Within r²SCAN, LiSr2(CN2)I3 in No. 227 (evaluated at temperature T = 300 K) is found to have a phononic part of the thermal conductivity of 0.71 W/mK, a kL (no isotope scattering) of 0.71 W/mK, a lattice contribution to the thermal conductivity with 100 nm grains of 0.64 W/mK, a phonon thermal diffusivity of 0.50 mm²/s, an isochoric volumetric heat capacity of 1.41 MJ/(m³ K) and a specific-heat-weighted anharmonic phonon linewidth in percent of frequency of 7.2. Within HSE06, TlSc(BO3)2 in R-3 is found to have a computed band gap of 3.99 eV. Within r²SCAN, Sr2LaIn3 in No. 65 is found to have an absorptive part of the interband relative permittivity at 0.5 eV of 66, an absorptive part of the interband relative permittivity at 0.75 eV of 30, an absorptive part of the interband relative permittivity at 1 eV of 22, an absorptive part of the interband relative permittivity at 1.25 eV of 20, an absorptive part of the interband relative permittivity at 1.5 eV of 24 and an absorptive part of the interband relative permittivity at 2 eV of 20. Holes in SrO3 in Aea2 was studied in r2SCAN with spin–orbit coupling, where its S at carrier concentration 1e+18 cm⁻³ and T = 900 K equals 741 uV/K, its S at carrier concentration 1e+19 cm⁻³ and T = 900 K equals 543 uV/K, its S at carrier concentration 1e+20 cm⁻³ and T = 900 K equals 346 uV/K and its S at carrier concentration 1e+21 cm⁻³ and T = 900 K equals 163 uV/K. Mg3P2 in No. 206 was studied in r²SCAN, where its position of the strongest Raman peak equals 203 cm⁻¹, its percent of the area under the Raman spectrum due to the strongest band equals 53, its scattering efficiency of the strongest Raman line equals 280 ×10⁻⁹ per cm per sr, its total Raman scattering efficiency S equals 520 ×10⁻⁹ per cm per sr and its mean ε∞ equals 6.41. Within r²SCAN, Y2Ir2Ga3 in C2/m is found to have a C11 of 150 GPa, a C12 of 104 GPa, a C13 of 68.4 GPa, a C22 of 217 GPa, a C23 of 111 GPa and a C33 of 183 GPa. Within HSE06, the Si_i–Zn_Si pair in c-Si (remark: Zn_Si–Si_i(+1) has rearranged away from the named sites) is found to have an Eb (Fermi level in the middle of the gap, energy cost of separating the pair) of 3.62 eV. Within r2SCAN+rVV10, Ba5Sn2Te2 in Cmce is found to have a ΔE_hull of 0.0 meV per atom, an E_coh of 3.98 eV/atom, a D_calc of 5.31 g/cm3 and a heat of formation with spin-orbit effects included of -1.419 eV/atom. Within SCAN, K4BeAsP in No. 160 is found to have a computed lowest direct bandgap of 1.404 eV. Within r2SCAN+rVV10, P-6m2 ZrTe(10-11) on R-3c Ga2O3(10-11) (remark: this method failed a lab check: work of separation) is found to have a work of separation of 2.55 J m-2. Within r2SCAN+rVV10, Mn3Pd7 in C2/m is found to have a spectral width of the hyperbolic region of 0.00 eV, a CIELAB chroma C*ab of 4, a lightness index L* of 80, a red–green coordinate a* of -2, a b* of -3 and a minimum ħω_p over polarizations of 2.65 eV. AlB2-type MgB2 in No. 191 was studied in vdW-DF3-opt2, where its elastic stiffness coefficient c33 equals 266 GPa, its elastic stiffness coefficient c44 equals 72.5 GPa and its elastic stiffness coefficient c66 equals 184 GPa. Within r²SCAN, the (312) face of TaW4 in No. 87 is found to have a surface energy of 3.68 J m-2. K2BiSi3O9 in R3 was studied in r²SCAN, where its ΔE_hull equals 0.0 meV per atom, its E_coh equals 5.40 eV/atom, its D_calc equals 3.61 g/cm3 and its heat of formation with spin-orbit effects included equals -2.458 eV/atom. Within r2SCAN+rVV10, CrMo2N6H6 in No. 193 is found to have a net magnetic moment μ of 0.00 Bohr magnetons per atom. Rb2CeU3O12 in No. 166 was studied in r²SCAN, where its occupation n_6d per U atom equals 1.7, its DOS-weighted average of E − E_VBM over occupied U 6d states equals -2.98 eV, its occupation n_5f per U atom equals 2.4, its DOS-weighted average of E − E_VBM over occupied U 5f states equals -1.73 eV, its occupation n_2p per O atom equals 4.5 and its DOS-weighted average of E − E_VBM over occupied O 2p states equals -1.86 eV.